Computed values

At the r2SCAN level, HfZnSi (Pnma, #62) shows a N(E_F) of 0.15 per eV per atom.
At the r2SCAN level, LaZrNi2 (P4/mmm, #123) shows a N(E_F) of 0.88 per eV per atom.
At the r2SCAN level, Zr2AgAl (I4/mmm, #139) shows a N(E_F) of 0.78 per eV per atom.
According to r2SCAN, La3Ge4 (Cmcm) has a N(E_F) of 0.42 per eV per atom.
At the r2SCAN level, Ta4NbRu (P4/mmm, #123) shows a N(E_F) of 0.69 per eV per atom.
According to r2SCAN, Mg3Pt2Au (P4/mmm, #123) has a N(E_F) of 0.25 per eV per atom.
According to r2SCAN, PrCuAl3 (I4mm) has a N(E_F) of 0.25 per eV per atom.
At the r2SCAN level, Ti4CrAl3 (P4/mmm, #123) shows a N(E_F) of 0.62 per eV per atom.
According to r2SCAN, Sc3CuAl3Si2 (P-62m, #189) has a N(E_F) of 0.44 per eV per atom.
At the r2SCAN level, BaAg2InGa (Imm2) shows a N(E_F) of 0.36 per eV per atom.
At the r2SCAN level, SrPd4Ge12 (Im-3, #204) shows a N(E_F) of 0.46 per eV per atom.
At the r2SCAN level, La2Pd4Sn3Bi (P-4m2) shows a N(E_F) of 0.59 per eV per atom.
At the r2SCAN level, YMg14Bi (Amm2, #38) shows a N(E_F) of 0.39 per eV per atom.
According to r2SCAN, Ca2Mg5As3N2 (I4/mmm, #139) has a N(E_F) of 0.33 per eV per atom.
At the r2SCAN level, MgCuAuGa (F-43m, #216) shows a N(E_F) of 0.20 per eV per atom.
At the r2SCAN level, Nb2W (Fmmm, #69) shows a N(E_F) of 0.95 per eV per atom.
At the r2SCAN level, Ca3GeN (Pm-3m, #221) shows a N(E_F) of 0.59 per eV per atom.
According to r2SCAN, Sc4HfN4 (I4/m, #87) has a N(E_F) of 0.26 per eV per atom.
According to r2SCAN, CuAsF6 (Fm-3m, #225) has a N(E_F) of 0.12 per eV per atom.
According to r2SCAN, Ti2V3C4 (C2/m, #12) has a N(E_F) of 0.42 per eV per atom.
According to r2SCAN, Ti5P2 (C2/c, #15) has a N(E_F) of 0.75 per eV per atom.
According to r2SCAN, Sc(Se2O6)(SeO3) (Cc, #9) has a N(E_F) of 0.031 per eV per atom.
At the r2SCAN level, ScPtAs (P-62m, #189) shows a N(E_F) of 0.099 per eV per atom.
At the r2SCAN level, CaFe2Si2B (P4/mmm) shows a N(E_F) of 0.32 per eV per atom.